Calculated properties

Ba2InGaO5 [Imma], Ga on In's site, in the growth that favours it most by r2SCAN with HSE06 band edges → formation energy with Fermi level in mid gap 0.68 eV
BaMgTe₂ [Pnma], N incorporated on the Te sublattice, Wyckoff position 4c at (0.13, 0.25, 0.75), growth conditions giving the defect its lowest formation energy by r2SCAN+rVV10 with HSE06 band edges → formation energy with Fermi level in mid gap 2.23 eV
BrMoNdO₄ [P1̄], N incorporated on the O sublattice, Wyckoff 2i, x = 0.19, y = 0.43, z = 0.7, growth conditions giving the defect its lowest formation energy by r2SCAN with HSE06 band edges (remark: further charges may be stable) → formation energy with Fermi level in mid gap 2.22 eV
Ca₂GeMg₂Si [P4mm], H interstitial defect, at the chemical potential limit most favorable to the defect by r2SCAN with HSE06 band edges → formation energy with Fermi level in mid gap 0.54 eV
paracelsian-type Ga₂O₈Si₂Sr, Al incorporated on the Si sublattice, Wyckoff position 4e (0.06, 0.08, 0.74), at the chemical potential limit most favorable to the defect by r2SCAN with HSE06 band edges (remark: further charges may be stable) → formation energy with Fermi level in mid gap 0.94 eV
BiO₂ [C2/c], F incorporated on the O sublattice, Wyckoff position 8f (0.18, 0.44, 0.66), chemical potentials set by the host's decomposition products by r2SCAN with HSE06 band edges (remark: further charges may be stable) → formation energy with Fermi level in mid gap 0.01 eV
Cu3PS4 [Pmn21], interstitial H, in the growth that favours it most by r2SCAN with HSE06 band edges → formation energy with Fermi level in mid gap 1.87 eV
Sc3GaO6 [R-3], O vacancy, site 18f at 0.03 0.21 0.4, in the growth that favours it most by r2SCAN with HSE06 band edges (remark: further charges may be stable) → formation energy with Fermi level in mid gap 2.10 eV
Rb3Tl2I5 [C2/m], F on I's site, site 4i at 0.2 0 0.31, in the growth that favours it most by r2SCAN+rVV10 with HSE06 band edges (remark: further charges may be stable) → formation energy with Fermi level in mid gap 0.71 eV
O₆SbScTi [P3̄1c], Sc vacancy defect, at the chemical potential limit most favorable to the defect by r2SCAN with HSE06 band edges (remark: further charges may be stable) → formation energy with Fermi level in mid gap 3.20 eV
HfO₄Zr [Cmmm], Ti incorporated on the Zr sublattice, at the chemical potential limit most favorable to the defect by r2SCAN with HSE06 band edges → formation energy with Fermi level in mid gap 0.32 eV
Br₉RbTi₂ [P2/c], Br self-interstitial, at the chemical potentials of the host's decomposition phases by r2SCAN+rVV10 with HSE06 band edges → formation energy with Fermi level in mid gap 2.20 eV
zinc-blende AsGa [F4̄3m], Mg interstitial defect, at the chemical potential limit most favorable to the defect by r2SCAN with HSE06 band edges → formation energy with Fermi level in mid gap 2.00 eV
AlLa₂O₆Sc [P2₁/c], Si incorporated on the Al sublattice, at the chemical potential limit most favorable to the defect by r2SCAN with HSE06 band edges (remark: further charges may be stable) → formation energy with Fermi level in mid gap -0.28 eV
AgPS [Pnma], F incorporated on the S sublattice, at the chemical potential limit most favorable to the defect by r2SCAN with HSE06 band edges → formation energy with Fermi level in mid gap 1.15 eV
tetragonal OPb, O self-interstitial, at the chemical potential limit most favorable to the defect by r2SCAN+rVV10 with HSE06 band edges (remark: further charges may be stable) → formation energy with Fermi level in mid gap 0.87 eV
BaZn2Si2O7 [Cmcm], K on Ba's site, in the growth that favours it most by r2SCAN with HSE06 band edges (remark: further charges may be stable) → formation energy with Fermi level in mid gap 0.21 eV
beta-MgMoO₄ [C2/m], Mg vacancy defect, 4g site at (0, 0.18, 0), under growth conditions most favorable to the defect by r2SCAN with HSE06 band edges (remark: further charges may be stable) → formation energy with Fermi level in mid gap 2.33 eV
MgCdGe2As4 [I-4], V on Mg's site, in the growth that favours it most by r2SCAN+rVV10 with HSE06 band edges (remark: further charges may be stable) → formation energy with Fermi level in mid gap 1.27 eV
CaO₄Y₂ [Cmcm], N incorporated on the O sublattice, at (0, 0, 0) on Wyckoff site 4a, growth optimized to form this defect by r2SCAN with HSE06 band edges → formation energy with Fermi level in mid gap 1.50 eV
chalcopyrite CdP₂Si, As incorporated on the Si sublattice, at the chemical potential limit most favorable to the defect by r2SCAN with HSE06 band edges → formation energy with Fermi level in mid gap 1.11 eV
As₂GaIn [I4̄2d], O incorporated on the As sublattice, at the chemical potential limit most favorable to the defect by r2SCAN+rVV10 with HSE06 band edges (remark: further charges may be stable) → formation energy with Fermi level in mid gap 1.97 eV
Rb2ZnH4 [Pnma], Sr on Rb's site, site 4c at 0.02 0.25 0.18, in equilibrium with the phases into which the crystal would decompose by r2SCAN with HSE06 band edges → formation energy with Fermi level in mid gap 0.77 eV
Ag₃As₂K₃ [R3̄m], Sr incorporated on the Ag sublattice, at the chemical potential limit most favorable to the defect by r2SCAN+rVV10 with HSE06 band edges → formation energy with Fermi level in mid gap 2.28 eV